Calculated properties

r2SCAN+rVV10 gives ZnSe in P-3m1 a cell volume (Z = 12) of 800.6 Å³. SevenNet-0 (machine-learned potential) gives UFeSe3 in Cmcm a volume of the conventional unit cell (20 atoms) of 394.4 Å³. GFN1-xTB (tight binding) predicts that W3NbSe8 in Pmm2 has a unit cell volume of 221.7 Å³ and a number of atoms in the cell of 12. PBEsol gives InScY2O in P4/mmm a unit cell volume (5 atoms) of 98.83 Å³.